Computed values

crystal; symmetry; functional; remark; result
Cr2MgF12; P-1; r²SCAN+U+rVV10; -; "shear modulus of elasticity 19.5 GPa; E 47.0 GPa; Poisson ratio (ν) 0.20; theoretical density 3.35 g/cm^3; bulk modulus −V(∂P/∂V) 24.8 GPa; A^U 0.59"
Co2MgCaSi2; P-3m1; r²SCAN; -; calculated VBM–CBM gap 0.00 eV
glassy Ta0.56Nb0.44O2.5; -; r²SCAN+rVV10; a learned potential made the glass; "glass-limit thermal conductivity at room temperature from Cahill's formula 0.75 W m⁻¹ K⁻¹; Cahill–Pohl κ_min in the high-temperature limit 0.80 W m⁻¹ K⁻¹; longitudinal elastic wave speed 4.04 km/s; transverse sound velocity 2.31 km/s"
CuZrP; I4/mmm; r²SCAN; -; DOS at EF 0.37 per eV per atom
CmPoBr; P4/nmm; r²SCAN+rVV10; -; "occupation number n_6d per Cm atom 1.9; occupation number n_5f per Cm atom 7.1; ε_5f − E_VBM (Cm, occupied states) -4.07 eV; number of electrons in occupied 6p states per Po atom 4.4; VBM-referenced center of mass of the occupied Po 6p partial DOS -2.04 eV; number of electrons in occupied 4p states per Br atom 5.3"
Ba3Sr4B3O9F5; P63mc; r²SCAN; -; "second-order elastic constant C11 118 GPa; second-order elastic constant C12 49.7 GPa; second-order elastic constant C13 50.8 GPa; second-order elastic constant C33 143 GPa; second-order elastic constant C44 43.0 GPa"
TiPtSSe3; Pm; PBEsol+DMFT; -; "max. long-lived d moment (PM state) 0.000 μ_B; max. instantaneous d moment 1.480 μ_B"
Bi2Cu2ScO4Se2; I4/mmm; r²SCAN+rVV10; -; "unscreened free-electron (Drude) plasma energy 1.92 eV; minimum unscreened ħω_p over polarizations 0.46 eV; lowest volume plasmon energy Ep 1.18 eV; energy width of the transparent range above the plasmon 0.60 eV; solar absorptivity of the opaque material 70 %; VLT (10 nm film) 74 %"